* W₂RuPt (Cmmm): PBEsol volume per atom 14.8 Å^3/atom